Computed values

Calculations on CuGe₁₃PSi₁₇ (space group No. 6) with DFT-r2SCAN yield a formation energy relative to the convex hull of 47 meV atom⁻¹, an atomization energy per atom of 4.26 eV per atom, a density of states at the Fermi energy of 0.07 per eV per atom, a bare electronic specific heat coefficient γ of 5.4 mJ/(mol K²) and a density ρ of 3.77 g/cc.
With DFT-r2SCAN, we obtain for Ge₂IrLaMg (space group No. 119) a formation energy relative to the convex hull of 50 meV atom⁻¹, an atomization energy per atom of 4.83 eV per atom, a density of states at the Fermi energy of 0.37 per eV per atom, a bare electronic specific heat coefficient γ of 4.40 mJ/(mol K²), a density ρ of 8.45 g/cc and a formation energy per atom including spin-orbit coupling of -0.725 eV per atom.
Calculations on Eu₄NiO₁₂Ti₃ (space group No. 2) with r²SCAN+U yield a formation energy relative to the convex hull of 0.0 meV atom⁻¹, a density of states at the Fermi energy of 1.01 per eV per atom, a bare electronic specific heat coefficient γ of 47.8 mJ/(mol K²) and a density ρ of 7.08 g/cc.
With DFT-r2SCAN, we obtain for GaLaMg (space group No. 62) a formation energy relative to the convex hull of 34 meV atom⁻¹, an atomization energy per atom of 3.34 eV per atom, a density of states at the Fermi energy of 0.33 per eV per atom, a bare electronic specific heat coefficient γ of 2.34 mJ/(mol K²) and a density ρ of 5.06 g/cc.
Calculations on CrPd12Au3 (space group P4/mmm) with DFT-r2SCAN yield a formation energy relative to the convex hull of 1 meV atom⁻¹, an atomization energy per atom of 4.02 eV per atom, a density of states at the Fermi energy of 1.32 per eV per atom, a bare electronic specific heat coefficient γ of 49.9 mJ/(mol K²), a density ρ of 13 g/cc and a formation energy per atom including spin-orbit coupling of -0.089 eV per atom.
With DFT-r2SCAN, we obtain for CaCd₂In (space group No. 63) a formation energy relative to the convex hull of 10 meV atom⁻¹, an atomization energy per atom of 2.04 eV per atom, a density of states at the Fermi energy of 0.30 per eV per atom, a bare electronic specific heat coefficient γ of 2.84 mJ/(mol K²) and a density ρ of 6.27 g/cc.
With DFT-r2SCAN, we obtain for Mn₂NiRh₅ (space group No. 55) a formation energy relative to the convex hull of 23 meV atom⁻¹, an atomization energy per atom of 4.99 eV per atom, a density of states at the Fermi energy of 0.93 per eV per atom, a bare electronic specific heat coefficient γ of 17.60 mJ/(mol K²) and a density ρ of 10.65 g/cc.
Calculations on CuY₆Zn₅ (space group No. 71) with DFT-r2SCAN yield a formation energy relative to the convex hull of 7 meV atom⁻¹, an atomization energy per atom of 3.35 eV per atom, a density of states at the Fermi energy of 0.82 per eV per atom, a bare electronic specific heat coefficient γ of 23.0 mJ/(mol K²) and a density ρ of 5.72 g/cc.
Calculations on Mn₈Nb₃Si (space group No. 156) with DFT-r2SCAN yield a formation energy relative to the convex hull of 150 meV atom⁻¹, an atomization energy per atom of 4.18 eV per atom, a density of states at the Fermi energy of 0.75 per eV per atom, a bare electronic specific heat coefficient γ of 21.1 mJ/(mol K²) and a density ρ of 7.49 g/cc.
With DFT-r2SCAN, we obtain for CrTiVTe4 (space group Cm) a formation energy relative to the convex hull of 22 meV atom⁻¹, an atomization energy per atom of 3.77 eV per atom, a density of states at the Fermi energy of 0.25 per eV per atom, a bare electronic specific heat coefficient γ of 4.13 mJ/(mol K²), a density ρ of 6.19 g/cc and a formation energy per atom including spin-orbit coupling of -0.634 eV per atom.
Calculations on CoSn₄Y₂ (space group No. 38) with DFT-r2SCAN yield a formation energy relative to the convex hull of 50 meV atom⁻¹, an atomization energy per atom of 4.21 eV per atom, a density of states at the Fermi energy of 0.55 per eV per atom, a bare electronic specific heat coefficient γ of 9.03 mJ/(mol K²), a density ρ of 7.12 g/cc and a formation energy per atom including spin-orbit coupling of -0.498 eV per atom.
With r²SCAN+rVV10, we obtain for FeNi₂Te₃ (space group No. 11) a formation energy relative to the convex hull of 54 meV atom⁻¹, an atomization energy per atom of 3.86 eV per atom, a density of states at the Fermi energy of 0.55 per eV per atom, a bare electronic specific heat coefficient γ of 7.80 mJ/(mol K²), a density ρ of 7.26 g/cc and a formation energy per atom including spin-orbit coupling of -0.143 eV per atom.
With r²SCAN+rVV10, we obtain for Nb₃Te₆Ti (space group No. 182) a formation energy relative to the convex hull of 4 meV atom⁻¹, an atomization energy per atom of 4.67 eV per atom, a density of states at the Fermi energy of 0.27 per eV per atom, a bare electronic specific heat coefficient γ of 6.4 mJ/(mol K²), a density ρ of 7.21 g/cc and a formation energy per atom including spin-orbit coupling of -0.634 eV per atom.
With DFT-r2SCAN, we obtain for Ca2Ir2ZnAl (space group Ibam) a formation energy relative to the convex hull of 78 meV atom⁻¹, an atomization energy per atom of 4.47 eV per atom, a density of states at the Fermi energy of 0.27 per eV per atom, a bare electronic specific heat coefficient γ of 3.78 mJ/(mol K²), a density ρ of 7.72 g/cc and a formation energy per atom including spin-orbit coupling of -0.532 eV per atom.
Calculations on Cr₂O₁₂P₃ (space group No. 167) with r²SCAN+U yield a formation energy relative to the convex hull of 81 meV atom⁻¹, a density of states at the Fermi energy of 0.34 per eV per atom, a bare electronic specific heat coefficient γ of 13.8 mJ/(mol K²) and a density ρ of 3.03 g/cc.
Calculations on Co₃Fe₄Ir (space group No. 123) with DFT-r2SCAN yield a formation energy relative to the convex hull of 13 meV atom⁻¹, an atomization energy per atom of 5.20 eV per atom, a density of states at the Fermi energy of 0.49 per eV per atom, a bare electronic specific heat coefficient γ of 9.28 mJ/(mol K²), a density ρ of 10.2 g/cc and a formation energy per atom including spin-orbit coupling of -0.200 eV per atom.
With DFT-r2SCAN, we obtain for Ag₅BaSn₂ (space group No. 71) a formation energy relative to the convex hull of 95 meV atom⁻¹, an atomization energy per atom of 3.04 eV per atom, a density of states at the Fermi energy of 0.35 per eV per atom, a bare electronic specific heat coefficient γ of 6.56 mJ/(mol K²), a density ρ of 7.93 g/cc and a formation energy per atom including spin-orbit coupling of -0.174 eV per atom.
Calculations on Hf4NiPd (space group P4/mcc) with DFT-r2SCAN yield a formation energy relative to the convex hull of 35 meV atom⁻¹, an atomization energy per atom of 6.09 eV per atom, a density of states at the Fermi energy of 0.65 per eV per atom, a bare electronic specific heat coefficient γ of 9.12 mJ/(mol K²), a density ρ of 13.05 g/cc and a formation energy per atom including spin-orbit coupling of -0.394 eV per atom.
When BaPt2Sb2 (monoclinic variant of CaBe2Ge2 type, C2/m) is measured, the Sommerfeld coefficient is 8.6 mJ/(mol K²) (polycrystal). Calculations on BaPt2Sb2 (space group P4/nmm) with DFT-r2SCAN yield a formation energy relative to the convex hull of 8 meV atom⁻¹, an atomization energy per atom of 4.59 eV per atom, a density of states at the Fermi energy of 0.55 per eV per atom, a bare electronic specific heat coefficient γ of 6.50 mJ/(mol K²), a density ρ of 10.52 g/cc and a formation energy per atom including spin-orbit coupling of -0.860 eV per atom.
With DFT-r2SCAN, we obtain for AlCa₃Ga (space group No. 63) a formation energy relative to the convex hull of 81 meV atom⁻¹, an atomization energy per atom of 2.82 eV per atom, a density of states at the Fermi energy of 0.44 per eV per atom, a bare electronic specific heat coefficient γ of 5.20 mJ/(mol K²) and a density ρ of 2.53 g/cc.
With DFT-r2SCAN, we obtain for Ba4Ga3Sn (space group Pmm2) a formation energy relative to the convex hull of 75 meV atom⁻¹, an atomization energy per atom of 3.04 eV per atom, a density of states at the Fermi energy of 0.61 per eV per atom, a bare electronic specific heat coefficient γ of 11.52 mJ/(mol K²), a density ρ of 4.95 g/cc and a formation energy per atom including spin-orbit coupling of -0.554 eV per atom.
With DFT-r2SCAN, we obtain for BiGe₃Sr₂Zn₄ (space group No. 115) a formation energy relative to the convex hull of 70 meV atom⁻¹, an atomization energy per atom of 2.71 eV per atom, a density of states at the Fermi energy of 0.18 per eV per atom, a bare electronic specific heat coefficient γ of 4.1 mJ/(mol K²), a density ρ of 6.50 g/cc and a formation energy per atom including spin-orbit coupling of -0.359 eV per atom.
Calculations on BaZnSn (space group P-6m2) with DFT-r2SCAN yield a formation energy relative to the convex hull of 13 meV atom⁻¹, an atomization energy per atom of 2.88 eV per atom, a density of states at the Fermi energy of 0.29 per eV per atom, a bare electronic specific heat coefficient γ of 2.07 mJ/(mol K²), a density ρ of 5.61 g/cc and a formation energy per atom including spin-orbit coupling of -0.625 eV per atom.
With DFT-r2SCAN, we obtain for Mg₄PtRuSi₂ (space group No. 187) a formation energy relative to the convex hull of 8 meV atom⁻¹, an atomization energy per atom of 4.06 eV per atom, a density of states at the Fermi energy of 0.18 per eV per atom, a bare electronic specific heat coefficient γ of 3.44 mJ/(mol K²), a density ρ of 5.52 g/cc and a formation energy per atom including spin-orbit coupling of -0.534 eV per atom.
With DFT-r2SCAN, we obtain for CaGaInPd₂ (space group No. 129) a formation energy relative to the convex hull of 43 meV atom⁻¹, an atomization energy per atom of 3.84 eV per atom, a density of states at the Fermi energy of 0.46 per eV per atom, a bare electronic specific heat coefficient γ of 5.45 mJ/(mol K²) and a density ρ of 7.13 g/cc.
With DFT-r2SCAN, we obtain for ordered Ni₃Ge₀.₈Si₀.₂ (space group No. 123) a formation energy relative to the convex hull of 0.0 meV atom⁻¹, an atomization energy per atom of 4.78 eV per atom, a density of states at the Fermi energy of 0.47 per eV per atom, a bare electronic specific heat coefficient γ of 4.48 mJ/(mol K²) and a density ρ of 9.14 g/cc.
Calculations on MoTa₅ (space group No. 123) with DFT-r2SCAN yield a formation energy relative to the convex hull of 17 meV atom⁻¹, an atomization energy per atom of 7.64 eV per atom, a density of states at the Fermi energy of 1.05 per eV per atom, a bare electronic specific heat coefficient γ of 14.88 mJ/(mol K²), a density ρ of 15.76 g/cc and a formation energy per atom including spin-orbit coupling of -0.073 eV per atom.
Calculations on NbRhZn₂ (space group No. 59) with DFT-r2SCAN yield a formation energy relative to the convex hull of 102 meV atom⁻¹, an atomization energy per atom of 4.02 eV per atom, a density of states at the Fermi energy of 0.27 per eV per atom, a bare electronic specific heat coefficient γ of 2.56 mJ/(mol K²) and a density ρ of 9.12 g/cc.
With DFT-r2SCAN, we obtain for GeRhY₂ (space group No. 11) a formation energy relative to the convex hull of 49 meV atom⁻¹, an atomization energy per atom of 5.31 eV per atom, a density of states at the Fermi energy of 0.63 per eV per atom, a bare electronic specific heat coefficient γ of 5.92 mJ/(mol K²) and a density ρ of 6.57 g/cc.
With DFT-r2SCAN, we obtain for MnNiSb₄ (space group No. 10) a formation energy relative to the convex hull of 51 meV atom⁻¹, an atomization energy per atom of 3.15 eV per atom, a density of states at the Fermi energy of 0.39 per eV per atom, a bare electronic specific heat coefficient γ of 5.46 mJ/(mol K²), a density ρ of 7.34 g/cc and a formation energy per atom including spin-orbit coupling of -0.138 eV per atom.
With DFT-r2SCAN, we obtain for CrCu₅Ga₂ (space group No. 123) a formation energy relative to the convex hull of 56 meV atom⁻¹, an atomization energy per atom of 3.62 eV per atom, a density of states at the Fermi energy of 0.28 per eV per atom, a bare electronic specific heat coefficient γ of 5.28 mJ/(mol K²) and a density ρ of 8.36 g/cc.
With DFT-r2SCAN, we obtain for Sc3Au11 (space group Immm) a formation energy relative to the convex hull of 177 meV atom⁻¹, an atomization energy per atom of 3.99 eV per atom, a density of states at the Fermi energy of 0.47 per eV per atom, a bare electronic specific heat coefficient γ of 15.7 mJ/(mol K²), a density ρ of 14.38 g/cc and a formation energy per atom including spin-orbit coupling of -0.452 eV per atom.